Crystal; Symmetry; Case; Functional; Result
hexagonal Fe1 Si1 Ta1; P-62m; double counting: fixed, kelvin: 600; PBEsol+DMFT at 600 K with a fixed double counting; spectral weight on magnetic ions normalised to the total at the poorer edge of the DMFT energy gap, assigned 0 if there is no gap or a broad band sets it 0.0 %
orthorhombic Ca2 Mn3 O9 Sr2; Imm2; double counting: following, kelvin: 600; PBEsol+DMFT at 600 K; spectral weight on magnetic ions normalised to the total at the poorer edge of the DMFT energy gap, assigned 0 if there is no gap or a broad band sets it 47 %
trigonal H1 Ni8; P-3m1; double counting: fixed, kelvin: 600; PBEsol+DMFT at 600 K with a fixed double counting; spectral weight on magnetic ions normalised to the total at the poorer edge of the DMFT energy gap, assigned 0 if there is no gap or a broad band sets it 0.0 %
cubic Fe1 K1 O3; Fd-3m; double counting: following, kelvin: 600; PBEsol+DMFT at 600 K with no U on the anions; spectral weight on magnetic ions normalised to the total at the poorer edge of the DMFT energy gap, assigned 0 if there is no gap or a broad band sets it 25 %
orthorhombic Fe2 N4 Na3; Pnma; double counting: following, kelvin: 600; PBEsol+DMFT at 600 K; "spectral weight on magnetic ions normalised to the total at the poorer edge of the DMFT energy gap, assigned 0 if there is no gap or a broad band sets it 0.0 %; average long-lived magnetic moment of the Fe atoms from DMFT 0.5 μ_B"
orthorhombic Mg1 Ni2 P1; Pnma; -; PBEsol+DMFT at 600 K with a fixed double counting; spectral weight on magnetic ions normalised to the total at the poorer edge of the DMFT energy gap, assigned 0 if there is no gap or a broad band sets it 0.0 %
orthorhombic Mn1 P1 Ti1; Pnma; double counting: fixed, kelvin: 600; PBEsol+DMFT at 600 K with a fixed double counting; "spectral weight on magnetic ions normalised to the total at the poorer edge of the DMFT energy gap, assigned 0 if there is no gap or a broad band sets it 0.0 %; average long-lived magnetic moment of the Mn atoms from DMFT 1.5 μ_B"
monoclinic CaFeO3 (calcium ferrate(IV)); P2_1/m; double counting: following, kelvin: 600; PBEsol+DMFT at 600 K with no U on the anions; spectral weight on magnetic ions normalised to the total at the poorer edge of the DMFT energy gap, assigned 0 if there is no gap or a broad band sets it 44 %
tetragonal Ni1 Pd2 Zn1; P4/mmm; double counting: fixed, kelvin: 300; PBEsol+DMFT at 300 K with a fixed double counting; spectral weight on magnetic ions normalised to the total at the poorer edge of the DMFT energy gap, assigned 0 if there is no gap or a broad band sets it 0.0 %
hexagonal Co3 La1 Ni2; P6/mmm; j: 1.1, double counting: fixed, kelvin: 600; PBEsol+DMFT at 600 K with J = 1.1 eV and a fixed double counting; spectral weight on magnetic ions normalised to the total at the poorer edge of the DMFT energy gap, assigned 0 if there is no gap or a broad band sets it 0.0 %
hexagonal Fe1 Hf1 P1; P-62m; double counting: fixed, kelvin: 600; PBEsol+DMFT at 600 K with a fixed double counting; spectral weight on magnetic ions normalised to the total at the poorer edge of the DMFT energy gap, assigned 0 if there is no gap or a broad band sets it 0.0 %
monoclinic Cr1 Mg1 O2; C2/m; double counting: following, kelvin: 600; PBEsol+DMFT at 600 K; "spectral weight on magnetic ions normalised to the total at the poorer edge of the DMFT energy gap, assigned 0 if there is no gap or a broad band sets it 76 %; average long-lived magnetic moment of the Cr atoms from DMFT 3.8 μ_B"
monoclinic C1 Fe1 Mn1; P2/m; double counting: fixed, kelvin: 600; PBEsol+DMFT at 600 K with a fixed double counting; spectral weight on magnetic ions normalised to the total at the poorer edge of the DMFT energy gap, assigned 0 if there is no gap or a broad band sets it 0.0 %
monoclinic Ca1 Co1 O6 Si2; C2/c; double counting: following, kelvin: 600; PBEsol+DMFT at 600 K; "spectral weight on magnetic ions normalised to the total at the poorer edge of the DMFT energy gap, assigned 0 if there is no gap or a broad band sets it 56 %; average long-lived magnetic moment of the Co atoms from DMFT 2.9 μ_B"
infinite-layer SrFeO2; -; double counting: following, kelvin: 600; PBEsol+DMFT at 600 K; spectral weight on magnetic ions normalised to the total at the poorer edge of the DMFT energy gap, assigned 0 if there is no gap or a broad band sets it 0.0 %
CoSbOF5; P2/c; u: 8.3, double counting: following, kelvin: 600; PBEsol+DMFT at 600 K with U = 8.3 eV and no U on the anions; spectral weight on magnetic ions normalised to the total at the poorer edge of the DMFT energy gap, assigned 0 if there is no gap or a broad band sets it 1 %
Co2GaAl4; Cmcm; double counting: fixed, kelvin: 600; PBEsol+DMFT at 600 K with a fixed double counting; spectral weight on magnetic ions normalised to the total at the poorer edge of the DMFT energy gap, assigned 0 if there is no gap or a broad band sets it 0.0 %
CuAl2-type iron digermanide; -; double counting: fixed, kelvin: 600; PBEsol+DMFT at 600 K with a fixed double counting; spectral weight on magnetic ions normalised to the total at the poorer edge of the DMFT energy gap, assigned 0 if there is no gap or a broad band sets it 0.0 %
tetragonal Cr2 Lu2 O7; I4_1/a; double counting: following, kelvin: 600; PBEsol+DMFT at 600 K; spectral weight on magnetic ions normalised to the total at the poorer edge of the DMFT energy gap, assigned 0 if there is no gap or a broad band sets it 0.0 %
rhombohedral Cd1 Cs1 Cu3 F12; R-3m; double counting: following, kelvin: 600; PBEsol+DMFT at 600 K; spectral weight on magnetic ions normalised to the total at the poorer edge of the DMFT energy gap, assigned 0 if there is no gap or a broad band sets it 27 %
tetragonal Ga4 Mn1 Pd1; P4_2/mmc; double counting: fixed, kelvin: 600; PBEsol+DMFT at 600 K with a fixed double counting; spectral weight on magnetic ions normalised to the total at the poorer edge of the DMFT energy gap, assigned 0 if there is no gap or a broad band sets it 0.0 %
tetragonal Ba2 F2 Fe2 O1 Se2; I4/mmm; double counting: following, kelvin: 600; PBEsol+DMFT at 600 K; spectral weight on magnetic ions normalised to the total at the poorer edge of the DMFT energy gap, assigned 0 if there is no gap or a broad band sets it 32 %
cubic Co2 Cs1 O6; Fd-3m; double counting: following, kelvin: 600; PBEsol+DMFT at 600 K; spectral weight on magnetic ions normalised to the total at the poorer edge of the DMFT energy gap, assigned 0 if there is no gap or a broad band sets it 0.0 %
perovskite yttrium chromite; -; -; PBEsol+DMFT at 600 K; "spectral weight on magnetic ions normalised to the total at the poorer edge of the DMFT energy gap, assigned 0 if there is no gap or a broad band sets it 77 %; average long-lived magnetic moment of the Cr atoms from DMFT 2.9 μ_B"